{"compound": "monoclinic O3SnTa", "space_group": "C2", "method": "HSE06 + spin-orbit coupling", "thermopower S (undoped, best-conducting direction, 300 K) [μV/K]": -33, "thermopower S (undoped, best-conducting direction, 600 K) [μV/K]": -47, "thermopower S (undoped, best-conducting direction, 900 K) [μV/K]": -65, "300 K undoped thermopower along the axis of second-highest σ [μV/K]": -71, "600 K undoped thermopower along the axis of second-highest σ [μV/K]": -108, "900 K undoped thermopower along the axis of second-highest σ [μV/K]": -105}
{"compound": "tetragonal ordered Mg0.2Cd0.8O", "space_group": "I4/m", "method": "HSE06 + spin-orbit coupling", "intrinsic Saa(900 K) [μV/K]": -648, "Sc (undoped, 900 K) [μV/K]": -292}
{"compound": "orthorhombic BaIn", "space_group": "Cmcm", "method": "HSE06 + spin-orbit coupling", "intrinsic Saa(300 K) [μV/K]": 1, "intrinsic Saa(600 K) [μV/K]": -17, "intrinsic Saa(900 K) [μV/K]": -34, "intrinsic Sbb(300 K) [μV/K]": 9, "intrinsic Sbb(600 K) [μV/K]": 13, "intrinsic Sbb(900 K) [μV/K]": 13}
{"compound": "monoclinic AsSbTe3", "space_group": "C2/m", "method": "HSE06 + spin-orbit coupling", "thermopower S (undoped, best-conducting direction, 300 K) [μV/K]": -220, "thermopower S (undoped, best-conducting direction, 600 K) [μV/K]": -231, "thermopower S (undoped, best-conducting direction, 900 K) [μV/K]": -194, "300 K undoped thermopower along the axis of second-highest σ [μV/K]": 552, "600 K undoped thermopower along the axis of second-highest σ [μV/K]": 104, "900 K undoped thermopower along the axis of second-highest σ [μV/K]": -50}
{"compound": "cubic ordered Ga0.25Al0.75As", "space_group": "P-43m", "method": "HSE06 + spin-orbit coupling", "intrinsic Seebeck coefficient at 900 K [μV/K]": -371}
{"compound": "orthorhombic CuP3Si2", "space_group": "Imm2", "method": "HSE06 + spin-orbit coupling", "Sc (undoped, 300 K) [μV/K]": 342, "Sc (undoped, 600 K) [μV/K]": 188, "Sc (undoped, 900 K) [μV/K]": 70}
{"compound": "orthorhombic BaBi2O5", "space_group": "Cmcm", "method": "r2SCAN + spin-orbit coupling", "remark": "The undoped crystal's own electrons and holes change the coefficient by 10 μV/K or more up to 10²⁰ per cm³ at 300 K, up to 10²¹ at 600 K and up to 10²¹ at 900 K, and the second set's often at heavier doping and lower temperature too. Those values, of which some even have their sign reversed, hang on the overlap, and on giving electrons and holes the same relaxation time. r2SCAN can close a real gap. HSE06 gives these bands no gap", "Sc (undoped, 300 K) [μV/K]": -8, "Sc (undoped, 600 K) [μV/K]": -21, "Sc (undoped, 900 K) [μV/K]": -17}
{"compound": "orthorhombic AlP3Si", "space_group": "Pnma", "method": "HSE06 + spin-orbit coupling", "intrinsic Seebeck coefficient at 600 K [μV/K]": -128, "intrinsic Seebeck coefficient at 900 K [μV/K]": -81}
{"compound": "monoclinic titanium triselenide", "space_group": "P2_1/m", "method": "r2SCAN + spin-orbit coupling", "remark": "The undoped crystal's own electrons and holes change the coefficient by 10 μV/K or more up to 10¹⁹ per cm³ at 300 K, up to 10²⁰ at 600 K and up to 10²⁰ at 900 K, and the second set's often at heavier doping and lower temperature too. Those values, of which some even have their sign reversed, hang on the gap, and on giving electrons and holes the same relaxation time. r2SCAN usually makes a gap too narrow. HSE06 gives these bands a gap of 0.46 eV", "intrinsic Seebeck coefficient at 300 K [μV/K]": -135, "intrinsic Seebeck coefficient at 600 K [μV/K]": -132, "intrinsic Seebeck coefficient at 900 K [μV/K]": -120}
{"compound": "Ba2SrBi2", "space_group": "Cmc21", "method": "r2SCAN + spin-orbit coupling", "remark": "The undoped crystal's own electrons and holes change the coefficient by 10 μV/K or more up to 10¹⁹ per cm³ at 900 K, and the second set's often at heavier doping and lower temperature too. Those values hang on the gap, and on giving electrons and holes the same relaxation time. r2SCAN usually makes a gap too narrow. HSE06 gives these bands a gap of 0.88 eV", "intrinsic Saa(600 K) [μV/K]": -331, "intrinsic Saa(900 K) [μV/K]": -276, "intrinsic Sbb(600 K) [μV/K]": -605, "intrinsic Sbb(900 K) [μV/K]": -441, "Sc (undoped, 900 K) [μV/K]": -164}
{"compound": "tetragonal AgCuGa2Se4", "space_group": "I-4", "method": "r2SCAN + spin-orbit coupling", "remark": "The undoped crystal's own electrons and holes change the coefficient by 10 μV/K or more up to 10¹⁸ per cm³ at 600 K and up to 10¹⁹ at 900 K, and the second set's often at heavier doping and lower temperature too. Those values, of which some even have their sign reversed, hang on the gap, and on giving electrons and holes the same relaxation time. r2SCAN usually makes a gap too narrow. HSE06 gives these bands a gap of 1.28 eV", "intrinsic Saa(300 K) [μV/K]": -752, "intrinsic Saa(600 K) [μV/K]": -373, "intrinsic Saa(900 K) [μV/K]": -249, "Sc (undoped, 300 K) [μV/K]": -610, "Sc (undoped, 600 K) [μV/K]": -355, "Sc (undoped, 900 K) [μV/K]": -244}
{"compound": "gamma-manganese tetraphosphide", "method": "HSE06 + spin-orbit coupling", "900 K undoped thermopower along the axis of second-highest σ [μV/K]": 591}
{"compound": "Hg4SeS3", "space_group": "Pmn21", "method": "r2SCAN + spin-orbit coupling", "remark": "The undoped crystal's own electrons and holes change the coefficient by 10 μV/K or more up to 10¹⁹ per cm³ at 300 K, up to 10²⁰ at 600 K and up to 10²⁰ at 900 K, and the second set's often at heavier doping and lower temperature too. Those values, of which some even have their sign reversed, hang on the overlap, and on giving electrons and holes the same relaxation time. r2SCAN can close a real gap", "Sc (undoped, 300 K) [μV/K]": -69, "Sc (undoped, 600 K) [μV/K]": -68, "Sc (undoped, 900 K) [μV/K]": -66}
{"compound": "trigonal S2SeSn3", "space_group": "P-3m1", "method": "HSE06 + spin-orbit coupling", "intrinsic Seebeck coefficient at 600 K [μV/K]": -33, "intrinsic Seebeck coefficient at 900 K [μV/K]": -17}
{"compound": "FeSi-type ruthenium monosilicide", "space_group": "P2_13", "method": "HSE06 + spin-orbit coupling", "intrinsic Seebeck coefficient at 600 K [μV/K]": 15, "intrinsic Seebeck coefficient at 900 K [μV/K]": 9}
{"compound": "SrAlGeF", "space_group": "P4/nmm", "method": "HSE06 + spin-orbit coupling", "intrinsic Seebeck coefficient at 300 K [μV/K]": 35, "intrinsic Seebeck coefficient at 600 K [μV/K]": 50, "intrinsic Seebeck coefficient at 900 K [μV/K]": 51}
{"compound": "orthorhombic Ca2In2O5", "space_group": "Ima2", "method": "r2SCAN + spin-orbit coupling", "intrinsic Seebeck coefficient at 900 K [μV/K]": -355}
{"compound": "2H-lead iodide", "method": "r2SCAN + spin-orbit coupling", "intrinsic Saa(900 K) [μV/K]": -543, "Sc (undoped, 900 K) [μV/K]": 854}
{"compound": "tetragonal ordered Mg0.25Cd0.25Zn0.5Te", "space_group": "I-42m", "method": "r2SCAN + spin-orbit coupling", "intrinsic Seebeck coefficient at 900 K [μV/K]": -555}
{"compound": "orthorhombic Ba3Li4Sb4", "space_group": "Immm", "method": "HSE06 + spin-orbit coupling", "intrinsic Seebeck coefficient at 300 K [μV/K]": -14, "intrinsic Seebeck coefficient at 600 K [μV/K]": -5, "intrinsic Seebeck coefficient at 900 K [μV/K]": -7}
{"compound": "defect chalcopyrite CdGa2Te4", "space_group": "I-4", "method": "r2SCAN + spin-orbit coupling", "intrinsic Seebeck coefficient at 900 K [μV/K]": -225}
{"compound": "rhombohedral Ca4NiO6", "space_group": "R-3c", "method": "r2SCAN+U + spin-orbit coupling", "remark": "The holes are so heavy that they may hop rather than move in bands, which the calculation assumes", "intrinsic Saa(900 K) [μV/K]": -735, "Sc (undoped, 900 K) [μV/K]": -477}
{"compound": "monoclinic Ba2CaP2", "space_group": "P2_1/c", "method": "r2SCAN + spin-orbit coupling", "thermopower S (undoped, best-conducting direction, 900 K) [μV/K]": -893, "undoped Seebeck coefficient along the third-best conducting direction at 900 K [μV/K]": -317}
{"compound": "trigonal InSe3Si", "space_group": "P-31m", "method": "r2SCAN + spin-orbit coupling", "intrinsic Seebeck coefficient at 900 K [μV/K]": -477}
{"compound": "monoclinic AsSb3Te6", "space_group": "P2_1/m", "method": "r2SCAN + spin-orbit coupling", "remark": "The undoped crystal's own electrons and holes change the coefficient by 10 μV/K or more up to 10¹⁹ per cm³ at 300 K, up to 10²⁰ at 600 K and up to 10²⁰ at 900 K, and the second set's often at heavier doping and lower temperature too. Those values, of which some even have their sign reversed, hang on the gap, and on giving electrons and holes the same relaxation time. r2SCAN usually makes a gap too narrow. HSE06 gives these bands a gap of 0.28 eV", "intrinsic Seebeck coefficient at 300 K [μV/K]": -151, "intrinsic Seebeck coefficient at 600 K [μV/K]": -105, "intrinsic Seebeck coefficient at 900 K [μV/K]": -90}
{"compound": "orthorhombic P2Sr2Zn", "space_group": "Cmc2_1", "method": "HSE06 + spin-orbit coupling", "intrinsic Saa(900 K) [μV/K]": -325, "intrinsic Sbb(900 K) [μV/K]": 378, "Sc (undoped, 900 K) [μV/K]": -408}
{"compound": "Ba2Te3", "space_group": "P-1", "method": "r2SCAN + spin-orbit coupling", "remark": "The undoped crystal's own electrons and holes change the coefficient by 10 μV/K or more up to 10¹⁸ per cm³ at 900 K, and the second set's often at heavier doping and lower temperature too. Those values hang on the gap, and on giving electrons and holes the same relaxation time. r2SCAN usually makes a gap too narrow. HSE06 gives these bands a gap of 1.41 eV", "thermopower S (undoped, best-conducting direction, 600 K) [μV/K]": -819, "thermopower S (undoped, best-conducting direction, 900 K) [μV/K]": -592, "600 K undoped thermopower along the axis of second-highest σ [μV/K]": 692, "900 K undoped thermopower along the axis of second-highest σ [μV/K]": 460, "undoped Seebeck coefficient along the third-best conducting direction at 600 K [μV/K]": 260, "undoped Seebeck coefficient along the third-best conducting direction at 900 K [μV/K]": 239}
{"compound": "rhombohedral Se2Te", "space_group": "R-3m", "method": "HSE06 + spin-orbit coupling", "intrinsic Seebeck coefficient at 300 K [μV/K]": -250, "intrinsic Seebeck coefficient at 600 K [μV/K]": -83, "intrinsic Seebeck coefficient at 900 K [μV/K]": -33}
{"compound": "monoclinic silver titanate", "space_group": "C2/c", "method": "r2SCAN + spin-orbit coupling", "thermopower S (undoped, best-conducting direction, 900 K) [μV/K]": -913, "900 K undoped thermopower along the axis of second-highest σ [μV/K]": -647, "undoped Seebeck coefficient along the third-best conducting direction at 900 K [μV/K]": -579}
{"compound": "hexagonal Al3C3Y", "space_group": "P6_3/mmc", "method": "HSE06 + spin-orbit coupling", "intrinsic Saa(300 K) [μV/K]": -727, "intrinsic Saa(600 K) [μV/K]": -446, "intrinsic Saa(900 K) [μV/K]": -335, "Sc (undoped, 300 K) [μV/K]": 655, "Sc (undoped, 600 K) [μV/K]": 344, "Sc (undoped, 900 K) [μV/K]": 226}
{"compound": "orthorhombic GeN5NbY2", "space_group": "Cmc2_1", "method": "HSE06 + spin-orbit coupling", "intrinsic Saa(600 K) [μV/K]": -605, "intrinsic Saa(900 K) [μV/K]": -463, "intrinsic Sbb(900 K) [μV/K]": 55}
{"compound": "monoclinic Ba6SeTe5", "space_group": "C2/m", "method": "r2SCAN + spin-orbit coupling", "thermopower S (undoped, best-conducting direction, 900 K) [μV/K]": -355, "900 K undoped thermopower along the axis of second-highest σ [μV/K]": -348, "undoped Seebeck coefficient along the third-best conducting direction at 900 K [μV/K]": -322}